Computed values

Task: estimate the DFT-r2SCAN result for CaLu3CO3 [Pm-3m].
Answer: width of the clear window above the lowest plasmon 0.00 eV, width of the hyperbolic range of photon energy 0.00 eV, chroma C* 14, lightness L* 44, redness a* -7 and yellowness b* -12